We ran r2SCAN+U on Fe(SeO4)F (P-1) and found that its heat capacity Cv at 50 K is 21.7 J/(mol K), its heat capacity Cv at 100 K is 57.4 J/(mol K), its heat capacity Cv at 200 K is 104.3 J/(mol K), its heat capacity Cv at 298 K is 128.8 J/(mol K), its heat capacity Cv at 600 K is 158.9 J/(mol K) and its heat capacity Cv at 1000 K is 168.0 J/(mol K).
We ran r2SCAN meta-GGA on Na3Eu(CO3)3 (Ama2) and found that its heat capacity Cv at 50 K is 56 J/(mol K), its heat capacity Cv at 100 K is 146 J/(mol K), its heat capacity Cv at 200 K is 224 J/(mol K), its heat capacity Cv at 298 K is 266 J/(mol K), its heat capacity Cv at 600 K is 336 J/(mol K) and its heat capacity Cv at 1000 K is 371 J/(mol K).
When RbCO2N5 (Cc) is calculated with r2SCAN meta-GGA, the heat capacity Cv at 50 K is 51.3 J/(mol K), the heat capacity Cv at 100 K is 78.3 J/(mol K), the heat capacity Cv at 200 K is 103.5 J/(mol K), the heat capacity Cv at 298 K is 126.0 J/(mol K), the heat capacity Cv at 600 K is 176.4 J/(mol K) and the heat capacity Cv at 1000 K is 202.5 J/(mol K).
When itsiite (Ba2CaSi4B2O14) is calculated with r2SCAN meta-GGA, the heat capacity Cv at 50 K is 62 J/(mol K), the heat capacity Cv at 100 K is 145 J/(mol K), the heat capacity Cv at 200 K is 271 J/(mol K), the heat capacity Cv at 298 K is 359 J/(mol K), the heat capacity Cv at 600 K is 490 J/(mol K) and the heat capacity Cv at 1000 K is 538 J/(mol K).
We ran r2SCAN+rVV10 on Cd2SnAs4 (Pnma) and found that its heat capacity Cv at 50 K is 70.7 J/(mol K), its heat capacity Cv at 100 K is 123.2 J/(mol K), its heat capacity Cv at 200 K is 158.2 J/(mol K), its heat capacity Cv at 298 K is 166.6 J/(mol K), its heat capacity Cv at 600 K is 172.9 J/(mol K) and its heat capacity Cv at 1000 K is 173.6 J/(mol K).
We ran r2SCAN+rVV10 on anti-K2NiF4-type Ca4Sb2O and found that its heat capacity Cv at 50 K is 51.8 J/(mol K), its heat capacity Cv at 100 K is 109.2 J/(mol K), its heat capacity Cv at 200 K is 150.5 J/(mol K), its heat capacity Cv at 298 K is 162.4 J/(mol K), its heat capacity Cv at 600 K is 171.5 J/(mol K) and its heat capacity Cv at 1000 K is 173.6 J/(mol K).
When MgFe2SnO6 (R3) is calculated with r2SCAN+U, the heat capacity Cv at 50 K is 16 J/(mol K), the heat capacity Cv at 100 K is 61 J/(mol K), the heat capacity Cv at 200 K is 144 J/(mol K), the heat capacity Cv at 298 K is 188 J/(mol K), the heat capacity Cv at 600 K is 231 J/(mol K) and the heat capacity Cv at 1000 K is 243 J/(mol K).
We ran r2SCAN meta-GGA on BaSnV2O8 (P-3) and found that its heat capacity Cv at 50 K is 52 J/(mol K), its heat capacity Cv at 100 K is 110 J/(mol K), its heat capacity Cv at 200 K is 182 J/(mol K), its heat capacity Cv at 298 K is 222 J/(mol K), its heat capacity Cv at 600 K is 271 J/(mol K) and its heat capacity Cv at 1000 K is 288 J/(mol K).
When fluorite CdF2 (Fm-3m) is calculated with r2SCAN meta-GGA, the heat capacity Cv at 50 K is 14.4 J/(mol K), the heat capacity Cv at 100 K is 36.3 J/(mol K), the heat capacity Cv at 200 K is 59.1 J/(mol K), the heat capacity Cv at 298 K is 66.9 J/(mol K), the heat capacity Cv at 600 K is 72.6 J/(mol K) and the heat capacity Cv at 1000 K is 74.1 J/(mol K). Experimentally, it has a heat capacity of 66 J/(mol K) (298 K).
When copper magnesium tin sulfide (Cu2MgSnS4) (I-42m) is calculated with r2SCAN meta-GGA, the heat capacity Cv at 50 K is 54.4 J/(mol K), the heat capacity Cv at 100 K is 107.2 J/(mol K), the heat capacity Cv at 200 K is 162.4 J/(mol K), the heat capacity Cv at 298 K is 180.8 J/(mol K), the heat capacity Cv at 600 K is 194.4 J/(mol K) and the heat capacity Cv at 1000 K is 197.6 J/(mol K).
When AlGeSe (R-3m) is calculated with r2SCAN+rVV10, the heat capacity Cv at 50 K is 19.8 J/(mol K), the heat capacity Cv at 100 K is 39.6 J/(mol K), the heat capacity Cv at 200 K is 60.3 J/(mol K), the heat capacity Cv at 298 K is 67.5 J/(mol K), the heat capacity Cv at 600 K is 72.9 J/(mol K) and the heat capacity Cv at 1000 K is 74.1 J/(mol K).
When Na3LiZnTeO6 (C2) is calculated with r2SCAN meta-GGA, the heat capacity Cv at 50 K is 26 J/(mol K), the heat capacity Cv at 100 K is 92 J/(mol K), the heat capacity Cv at 200 K is 190 J/(mol K), the heat capacity Cv at 298 K is 236 J/(mol K), the heat capacity Cv at 600 K is 281 J/(mol K) and the heat capacity Cv at 1000 K is 293 J/(mol K).